Computed values

| crystal | space group | method | result |
|---|---|---|---|
| TiGe2SiO8 | #59 | DFT-PBEsol | unit cell volume 224.1 Å³; number of atoms in the cell 24 |
| DyRu2BP | #63 | hybrid DFT (HSE06) | unit cell volume (Z = 4) 294.9 Å³; volume per atom 14.74 Å³ |
| LaPt | #221 | r²SCAN+rVV10 | unit cell volume (2 atoms) 47.98 Å³ |
| Rh2O3(II)-type Ga2O3 | - | PET-OMat-S (machine-learned potential) | unit cell volume 196.8 Å³; number of formula units Z 4; volume per atom 9.842 Å³ |
| SnAt2 | #186 | rVV10 | unit cell volume (Z = 2) 262.5 Å³ |
| AlB2-type ZrB2 | P6/mmm | DFT (LDA) | volume of the conventional unit cell (3 atoms) 29.70 Å³ |
| Ag2PtCl6 | #225 | WC | volume of the unit cell (Z = 4) 791.1 Å³; volume per atom 21.98 Å³ |
| InGaAs2 | #166 | DFT (LDA) | unit cell volume (hexagonal axes) 242.3 Å³; number of formula units Z 3; volume per atom 20.20 Å³ |
| LiYRhBi | #216 | vdW-DF | cell volume V (16 atoms) 326.2 Å³; volume per atom 20.39 Å³ |
| ScInS3 | #141 | HSEsol | volume of the conventional unit cell 1818 Å³; number of formula units Z 16 |
| Y3P2S | P-3m1 | DFT (r2SCAN) | unit cell volume 134.3 Å³; number of atoms in the cell 6 |
| CdMg2STe2 | #21 | HISS | cell volume (12 atoms) 321.0 Å³ |
| GaAlP2 | Cm | MACE-MPA-0 (machine-learned potential) | unit cell volume 499.7 Å³; number of formula units Z 6 |
| PtPdSi2 | #31 | DFT-PBEsol | cell volume (8 atoms) 117.6 Å³ |
| MnO(OH) | Pna21 | r²SCAN+U+rVV10 | cell volume (Z = 4) 147.5 Å³ |
| Sr2Zr2Ni3O8 | I4/mmm | DFT-PBEsol | cell volume V 376.1 Å³; number of formula units Z 2 |